DFT results

Ag (space group Cmcm)
functional: SevenNet-l3i5 (machine-learned potential)
conventional cell volume (4 atoms): 76.64 Å³

RuCo2NiSi2 (space group P3m1)
functional: PBEsol
conventional cell volume (Z = 1): 66.20 Å³

K2AgAuSe2 (space group Amm2)
functional: MACE-MPA-0 (machine-learned potential)
conventional cell volume: 346.2 Å³
number of atoms in the cell: 12

D022 Al3Nb
functional: r²SCAN+D3
conventional cell volume (8 atoms): 124.1 Å³
volume per atom: 15.51 Å³